First-principles data

Li2AgAsSe4 (space group I-42m, No. 121)
functional: MVS
hole mass (harmonic mean over directions): 1.347 m_e

As2Te3(201) (C2/m) grown on ZnIn2Te4(100) (I-4)
functional: r2SCAN+rVV10
work of separation: 0.28 J/m²
shortest distance across: 2.84 Å
interface dipole: -0.44 eV

ordered In0.5Al0.5S (space group Pnma, No. 62), In-site Pb, with 12.5% lead
functional: HSE06
calculated widest gap near the Fermi level: 0.859 eV
calculated gap between filled and empty levels: 0.000 eV

SrMgAsH (space group P4/nmm, No. 129)
functional: r2SCAN shifted to the HSE06 gap
refractive index at 589 nm (across c): 2.84
refractive index at 589 nm (along c): 2.97